Calculated properties

Sr/InGaP2(001) metal-semiconductor junction | DFT (r2SCAN) | interface energy per unit area -2.75 J m⁻²
magnesium oxide MgO (Fm-3m), V(Mg)–Sc(Mg) center | PBE0 | (2+/+) CTL above the VBM 0.41 eV | (+/0) CTL above the VBM 0.75 eV | (0/−) CTL above the VBM 1.12 eV
TcCuO4Br (C2/m) | r²SCAN+U | cell volume per atom 17.2 Å3/atom
Ti4ZnN2S (P-6m2) | DFT (r2SCAN) | K0 165 GPa
AlGa2PSb2 (I-4m2) | hybrid DFT (HSE06) | calculated electronic band gap 0.00 eV
wurtzite MgSe (P63mc) | PET-OMat-S (machine-learned potential) | cell volume per atom 27.0 Å3/atom
Tl3TiF6 (Immm) | r²SCAN+U | total magnetic moment per atom 0.10 μB per atom
InGeTe3 (R-3) | HSE06 + SOC | intrinsic electrical conductivity in the a direction divided by the relaxation time at 600 K 0.00070 ×10¹⁸ per Ω m s | intrinsic electrical conductivity in the a direction divided by the relaxation time at 900 K 0.032 ×10¹⁸ per Ω m s | conductivity-to-relaxation-time ratio (undoped, c direction, 600 K) 0.00027 ×10¹⁸ per Ω m s | conductivity-to-relaxation-time ratio (undoped, c direction, 900 K) 0.014 ×10¹⁸ per Ω m s
Rb3Li2ZnF9 (P-3m1) | DFT (r2SCAN) | position of the reflectivity dip 670 nm | minimum reflectance of the dip 1 %
Sn2ZrS3Se3 (P3m1) | rev-vdW-DF2 | calculated minimum direct band gap 1.162 eV
calcium bismuth tin oxide CaBi2SnO6 (R3), electrons | r²SCAN + SOC | Seebeck coefficient α for a doping density of 1e+18/cm³ at 300 K -608 μV K⁻¹ | Seebeck coefficient α for a doping density of 1e+19/cm³ at 300 K -410 μV K⁻¹ | Seebeck coefficient α for a doping density of 1e+20/cm³ at 300 K -218 μV K⁻¹ | Seebeck coefficient α for a doping density of 1e+21/cm³ at 300 K -66 μV K⁻¹
Ba-Mg-Zn-Al compound BaMgZn2Al (I-4m2), (0 0 1) surface, top layer half a layer of Ba, then Zn | DFT (r2SCAN) | directionally averaged tensile surface stress -0.2 N/m
hexagonal InNi2 | AM05 (remark: doubtful: it includes the strain energy of another functional's geometry) | formation enthalpy -0.06 eV/atom
Pd(110)/SiC(110) [F-43m] junction, fit 2 | r²SCAN+rVV10 (remark: this method failed a lab check: work of separation) | ideal work of separation (W_sep) 3.41 J m⁻²
bismuth magnesium oxide BiMg2O4 (C2/m) | DFT (r2SCAN) | Fermi-level DOS including spin-orbit effects 0.17 per eV per atom
Si3C (P-4m2) | DFT (r2SCAN) (remark: without LO-TO splitting) | highest optical phonon frequency at Γ 630 cm⁻¹
AlB2N3 (Cm) | DFT-LDA (remark: doubtful) | hole effective mass mh* harmonically averaged over directions 1.061 m₀
Sr2CaLaS4 (P2/m) | r²SCAN+rVV10 | hyperbolic spectral bandwidth Δ(ħω) 0.00 eV | interband ε2 averaged over 800–2500 nm 0.58
barium silver tin antimonide Ba2Ag4Sn3Sb (P-4m2) | DFT (r2SCAN) | first-neighbor distance r(Ag–Sn) 2.77 angstrom | first-neighbor distance r(Ag–Sb) 2.87 angstrom | first-neighbor distance r(Ba–Ag) 3.71 angstrom
GeP (R-3m), at 600 K | r²SCAN+rVV10 | phonon thermal conductivity 21 W/m-K | monoisotopic lattice thermal conductivity 23 W/m-K | lattice thermal conductivity of a polycrystal with 100 nm grains 11 W/m-K | lattice thermal diffusivity αL 11 mm²/s | volumetric heat capacity at constant volume 1.83 MJ/(m³ K) | heat-capacity-weighted anharmonic linewidth (% of frequency) 0.85
niobium oxide NbO2 (I41/a) | DFT (r2SCAN) | Fröhlich α (electrons) 0.738 | conduction-band polaron binding energy 46 meV | effective mass of the electron polaron 0.88 m₀ | average LO phonon energy 62 meV
Ta3Ni7 (P-1) | DFT (r2SCAN) | formation enthalpy -0.31 eV/atom
Cu2SiSeS2 (Imm2), Pm(Cu) defect, in the growth environment that most promotes this defect | r²SCAN with HSE06 band edges (remark: further charges may be stable) | formation energy ΔEf with the Fermi level at the center of the bandgap 3.10 eV
V3Sb(100)/CoSi(100) junction | r²SCAN+rVV10 | ideal work of separation (W_sep) 3.51 J m⁻² | d_min (film–substrate) 2.19 angstrom | V_CPD -1.14 eV
iron nickel magnesium nitride FeNi2MgN (P4/mmm) | SevenNet-l3i5 (machine-learned potential) | wavenumber of the lowest-lying optical phonon at the Brillouin zone centre (negative if imaginary) -189.7 cm⁻¹
strontium arsenide SrAs (P-62m) | r²SCAN+rVV10 | mean atoms-in-molecules (AIM) charge on Sr 1.41 e | mean atoms-in-molecules (AIM) charge on As -1.41 e
Sr3AlO (Pm-3m) | DFT (PBEsol) | directionally averaged bare plasma frequency 2.744 eV | orientation-averaged ρλ product 21.28 10⁻¹⁶ Ω m² | Poisson's ratio νH in the Hill approximation 0.306 | polycrystalline P-wave velocity 4.244 km s⁻¹ | transverse sound velocity vt of the polycrystalline aggregate 2.244 km s⁻¹ | Debye temperature derived from elastic moduli 250.0 K
Nb1.875Mo0.125O5 (C2/c), random alloy | DFT (r2SCAN) | mixing energy 4.9 meV/atom | enthalpic interaction parameter 0.291 eV per shared site | net spin magnetic moment per atom 0.02 μB per atom | ρ 5.24 g/cm3 | relative volume of mixing ΔV_mix/V_Vegard 0.0 %
V4AuSnC2 (P-6m2) | r²SCAN+SOC | density of states within about 0.2 eV of the Fermi energy 0.648 states/eV per atom
BBr3 (P63/m), at 3 GPa | PBEsol+D3 | calculated electronic band gap 3.05 eV
La-Sc-Mg compound La2ScMg6 (P6/mmm) | DFT (r2SCAN) | plasma frequency ωp 3.28 eV | square root of the mean-square Fermi velocity 3.46 ×10⁵ m/s | ρλ 17.2 ×10⁻¹⁶ Ω m² | minimum plasma energy ħω_p 2.67 eV | largest principal plasma frequency 4.25 eV | resistivity–mean free path product along the best axis 10.7 ×10⁻¹⁶ Ω m²
Pd-Mn compound Pd8Mn (I4/mmm), AFM stacking of FM (101) layers | OFR2 (remark: doubtful: it includes the strain energy of another functional's geometry) | total energy relative to the ferromagnetically initialized calculation -28.04 meV per Mn atom